First-principles data

compound, space group, system, method, remark, result
Zn3CoO4, Pmn21, T/K = 300, r2SCAN+U, -, median free path (heat carriers) 110 nm; median speed (heat carriers) 2.7 km/s; median lifetime (heat carriers) 43 ps
CrN, Immm, -, r2SCAN, -, mean electron mass 0.22 m_e
FrTi2Cl7, P21/m, -, HSE06, -, calculated least direct gap 2.82 eV; calculated band gap with spin-orbit coupling 2.82 eV
CrHPO3·2H2O, P212121, -, HSE06, -, calculated band gap 4.51 eV
"crystalline Nb3ZrN4/a-HfO2, interfacial oxygen 7 nm⁻²", -, -, r2SCAN, a learned potential made the glass, work function of the parted electrode 5.753 eV
BaNb2O6, Pbam, Nb vacancy, HSE06, -, transition level above valence band (+3/+2) 0.96 eV; transition level below conduction band (+3/+2) 3.12 eV; transition level above valence band (0/-2) 2.00 eV; transition level below conduction band (0/-2) 2.08 eV; transition level above valence band (-2/-5) 2.00 eV; transition level below conduction band (-2/-5) 2.08 eV
Ag2In2TeS3, C2, -, GW (G₀W₀@r2SCAN), -, quasiparticle weight at valence top 0.74; quasiparticle weight at conduction bottom 0.78
double perovskite Ca2MnWO6, -, -, r2SCAN+U and HSE06, -, static permittivity 25.2
ScAg3As2O8, C2/m, -, SevenNet-0 (machine-learned potential), -, lowest optical phonon at the zone centre (negative if imaginary) 18.78 cm⁻¹
CaMn3P2, C2/m, -, r2SCAN, -, "electrons per atom (filled shells, Mn 3d) 5.7; band centre from the Fermi level (filled shells, Mn 3d) -3.04 eV; electrons per atom (filled shells, P 3p) 4.4; band centre from the Fermi level (filled shells, P 3p) -4.05 eV"
Nd2Mo2O7, I41/a, -, r2SCAN+U, -, elastic constant (C11) 305 GPa; elastic constant (C12) 136 GPa; elastic constant (C13) 134 GPa; elastic constant (C33) 298 GPa; elastic constant (C44) 88.4 GPa; elastic constant (C66) 86.5 GPa
HfFeIrGa, F-43m, at 300 K, r2SCAN, -, median free path (heat carriers) 36 nm; median speed (heat carriers) 2.3 km/s; median lifetime (heat carriers) 14 ps
NaTlBeCl4, P21/m, -, r2SCAN+rVV10, -, mean Bader charge (Na) 0.89 e; mean Bader charge (Tl) 0.79 e; mean Bader charge (Be) 1.72 e; mean Bader charge (Cl) -0.85 e
BaSrHg2Sb2, P-3m1, 2 GPa, HSE06, -, density of states within about 0.2 eV of the Fermi level 0.261 states/eV per atom
Cs4Ca3InBr12, Im-3m, -, r2SCAN+rVV10 shifted to the HSE06 gap, -, refractive index at long wavelengths 1.92; electronic permittivity 3.68; refractive index at 589 nm 1.83; onset of direct absorption at 1 per μm 0.97 eV; calculated onset above band gap 0.20 eV; onset of direct absorption at 10 per μm 0.97 eV
La5InSe8, I-4, -, r2SCAN+rVV10, -, gap slope with pressure -69.8 meV/GPa; calculated gap slope with log volume 4.35 eV; calculated least direct gap slope with log volume 3.17 eV; hydrostatic bulk modulus 62.3 GPa
P41212 SiO2(101) on R-3 In6WO12(0001), -, -, r2SCAN+rVV10 with HSE06 band edges, -, valence offset (film less substrate) -0.353 eV; conduction offset (film less substrate) 3.48 eV
Rb2ZrClI3Br2, Cm, +3% uniaxial strain along [001], r2SCAN+D3(BJ), -, mean electronic relative permittivity 3.411; long-wavelength refractive index (mean over directions) 1.847
(MoxCo1−x)2B (x = 0.25), I4/mcm, random mixed crystal, r2SCAN, -, volume 9.6 Å³/atom
C18H20MnN4O6S2, P-1, -, r2SCAN+rVV10, -, shear modulus 8.5 GPa; Young's modulus 22.6 GPa; Poisson ratio 0.33; density 1.67 g/cm³; hydrostatic bulk modulus 16.0 GPa; universal anisotropy index 10
Ca2CeTaN4, P2/m, -, HSE06, -, calculated band gap 0.00 eV
CuV2O6, C2/c, -, r2SCAN, -, bulk over shear modulus 2.15; longitudinal sound speed 5.44 km/s; transverse sound speed 2.91 km/s; mean sound speed 3.25 km/s; Debye temperature 412 K; minimum lattice thermal conductivity 1.1 W/(m K)
Sr2ZnSi, Amm2, -, r2SCAN, -, permittivity at 633 nm (ε1) 0.84; permittivity at 633 nm (ε2) 11
wurtzite AlSb, -, "substitutional O impurity at the Sb site (OSb), optimal growth conditions for forming the defect", r2SCAN+rVV10 with HSE06 band edges, further charges may be stable, formation energy with Fermi level in mid gap 3.29 eV